Simulation summary

Crystal  Space group  Functional  States at the Fermi level [per eV per atom]
Ba2RhPt3Sb4  P-4m2  r2SCAN meta-GGA  0.58
Bi5Ca2Sr4  Ibam, No. 72  r2SCAN+rVV10  0.34
MoWNb  Fmm2, No. 42  r2SCAN meta-GGA  0.48
Ba2Pd3CuGe4  P-4m2  r2SCAN meta-GGA  0.53
Hf4InTe8  R-3m, No. 166  r2SCAN+rVV10  0.34
Bi2Pd7La  I4/mmm, No. 139  r2SCAN meta-GGA  0.34
Zn15Rh  P-6m2, No. 187  r2SCAN meta-GGA  0.20
Zr2ULi2Se6  C2/m, No. 12  r2SCAN meta-GGA  0.33
Ga4MgY5  P4/mmm, No. 123  r2SCAN meta-GGA  0.47
CaSrSi2  Amm2, No. 38  r2SCAN meta-GGA  0.31
ZnRuFeNb  I-4m2, No. 119  r2SCAN meta-GGA  0.66
Sn2Pt2Mg3  P63/mmc, No. 194  r2SCAN meta-GGA  0.29
Au5Pt5Ca2  Pmmm, No. 47  r2SCAN meta-GGA  0.38
AgPd3  Imm2, No. 44  r2SCAN meta-GGA  1.05
Y5MgRh6  Immm  r2SCAN meta-GGA  0.31
PtIrLaGe2  P4/nmm, No. 129  r2SCAN meta-GGA  0.35
AlSrBa  I4mm, No. 107  r2SCAN meta-GGA  0.68
InPt9Cr2  P4/mmm, No. 123  r2SCAN meta-GGA  0.92
Al2ZnCr  I-4m2, No. 119  r2SCAN meta-GGA  0.40
Al4GaIr  I41/amd, No. 141  r2SCAN meta-GGA  0.31
Ag5Au6Sb  Immm  r2SCAN meta-GGA  0.26
V3B3C  Cmcm, No. 63  r2SCAN meta-GGA  0.37
VW2Cr  Fm-3m  r2SCAN meta-GGA  0.48
PtCo  P4/nmm, No. 129  r2SCAN meta-GGA  0.84